Calculated properties

RaCoO6At (P312, No. 149) / HSE06 hybrid DFT / unit-cell volume 139.9 Å³ / number of formula units Z 1